First-principles data

trigonal Rb₂TcF₆ in P3̄m1, no. 164 by r²SCAN and HSE06 -> highest LO frequency of the IR-active modes 625 cm^-1
CdInAsS in R3m by r²SCAN and r²SCAN+rVV10 -> highest LO frequency of the IR-active modes 314 cm^-1
6H-perovskite Ba₃ZnRu₂O₉ by r²SCAN and HSE06 -> highest LO frequency of the IR-active modes 720 cm^-1
SrCaNiF6 in P-31c by r²SCAN+U and HSE06 -> highest LO frequency of the IR-active modes 489 cm^-1
Ba3AgSbO6 in R-3c by DFT (r2SCAN) -> highest LO frequency of the IR-active modes 590 cm^-1
monoclinic dipotassium trimolybdate in C2/c, no. 15 by DFT (r2SCAN) -> highest LO frequency of the IR-active modes 991 cm^-1
3R-molybdenum(IV) telluride in R3m, no. 160 by r²SCAN and r²SCAN+rVV10 -> highest LO frequency of the IR-active modes 293 cm^-1
orthorhombic Sr₂ZnP₂ in Ibam, no. 72 by r²SCAN and r²SCAN+rVV10 -> highest LO frequency of the IR-active modes 309 cm^-1
monoclinic Ba₂CaSnTe₄ in P2/m, no. 10 by r²SCAN and r²SCAN+rVV10 -> highest LO frequency of the IR-active modes 187 cm^-1
1:2 ordered perovskite barium cobalt tantalate by r²SCAN+U and HSE06 -> highest LO frequency of the IR-active modes 813 cm^-1
monoclinic ZrVO₄ in P2/c, no. 13 by r²SCAN+U and HSE06 -> highest LO frequency of the IR-active modes 848 cm^-1
rhombohedral SrBi₂O₄ in R3̄m, no. 166 by r²SCAN and r²SCAN+rVV10 -> highest LO frequency of the IR-active modes 696 cm^-1